Calculated properties

Calculations on a film of Bi<sub>2</sub>Te<sub>3</sub>(0001) (R-3m) on BaO(100) (Fm-3m) with r2SCAN+rVV10 yield a work of separation of 0.372 J/m², a shortest distance across of 3.35 Å and an interface dipole of 1.36 eV.
Calculations on Ni<sub>4</sub>Sr<sub>3</sub>Si<sub>4</sub> (space group Immm, No. 71) with DFT-r2SCAN yield a width of hyperbolic range of 0.00 eV and a mean interband ε2 from 800 to 2500 nm of 32.
Calculations on holes in IrSbTe (space group P213) with r2SCAN + SOC (remark: The undoped crystal's own electrons and holes change the coefficient by 10 μV/K or more up to 10¹⁸ per cm³ at 900 K, and the second set's often at heavier doping and lower temperature too. Those values hang on the gap, and on giving electrons and holes the same relaxation time. r2SCAN usually makes a gap too narrow. HSE06 gives these bands a gap of 1.22 eV) yield a Seebeck coefficient at 300 K (doping 1e+18 per cm³) of 559 μV/K, a Seebeck coefficient at 300 K (doping 1e+19 per cm³) of 364 μV/K, a Seebeck coefficient at 300 K (doping 1e+20 per cm³) of 190 μV/K and a Seebeck coefficient at 300 K (doping 1e+21 per cm³) of 69 μV/K.
With r2SCAN+U, we obtain for Mn<sub>3</sub>Mg<sub>2</sub>O<sub>8</sub> (space group C2/m, No. 12) a density of 4.31 g/cm³ and an energy above competing phases of 6 meV/atom.
With r2SCAN+rVV10 shifted to the HSE06 gap, we obtain for NbFr<sub>2</sub>OCl<sub>5</sub> (space group I4mm, No. 107) a refractive index at 589 nm (across c) of 1.88 and a refractive index at 589 nm (along c) of 1.83.
Calculations on Pb<sub>2</sub>Ca<sub>2</sub>AsP (space group P4mm, No. 99) with DFT-r2SCAN yield an energy of formation of -0.81 eV per atom.
With DFT-r2SCAN, we obtain for Pr<sub>3</sub>NS<sub>3</sub> (space group Pnma, No. 62) a field gradient Vzz (N) of 0.93 ×10²¹ V/m², a field gradient's asymmetry (N) of 0.26, a quadrupole coupling size (N) of 0.459 MHz and a highest NQR line (N) of 0.375 MHz.
Calculations on hexagonal GaYO<sub>3</sub> (space group P6<sub>3</sub>cm, No. 185) with DFT-HSE06 yield a computed band gap of 4.74 eV.
With DFT-r2SCAN, we obtain for Li<sub>3</sub>YB<sub>2</sub>O<sub>6</sub> (space group P2<sub>1</sub>/c, No. 14) a distance to the next valence band of 0.04 eV.
Calculations on Sc5Co4Ir (space group P4/mmm) with DFT-r2SCAN yield a shear modulus of 71.0 GPa, a Young's modulus of 176 GPa, a Poisson ratio of 0.24, a density of 6.91 g/cm³, a hydrostatic bulk modulus of 114 GPa and a universal anisotropy index of 0.08.
With r2SCAN+rVV10, we obtain for C<sub>12</sub>H<sub>11</sub>CuIN<sub>3</sub>S<sub>2</sub> (space group P-1, No. 2) an electron density of states mass of 7.6 m_e, an effective density of conduction states at 300 K of 5.2e+20 per cm³, a distance to the next conduction band of 0.10 eV, a hole density of states mass of 18 m_e, an effective density of valence states at 300 K of 1.9e+21 per cm³ and a distance to the next valence band of 0.11 eV.
With r2SCAN + SOC, we obtain for holes in MgCdTe2 (space group P3m1) a highest power factor over relaxation time (with a coefficient of at least 100 microvolt per K, 300 K) of 5.6 ×10¹⁰ W/(m K² s).
Calculations on LaCrGe3 (space group P63/mmc) with DFT-r2SCAN yield a reflectance (450 nm) of 53 %, a reflectance (550 nm) of 56 %, a reflectance (633 nm) of 54 % and a reflectance (650 nm) of 54 %.
Calculations on ZnPtRhMn (space group F-43m, No. 216) with r2SCAN-L yield a volume of 14.2 Å³ per atom.
With r2SCAN+rVV10, we obtain for Fm-3m KCl(100) on I4/mmm Ca4As2O(001), fit 2 a work of separation of 0.535 J/m², a shortest distance across of 2.78 Å and an interface dipole of -1.19 eV.
With r2SCAN with HSE06 band edges, we obtain for a film of YB<sub>12</sub> on CdZnTe<sub>2</sub>(110) (remark: this method failed its lab check) an electron barrier of 0.38 eV and a hole barrier of 1.09 eV.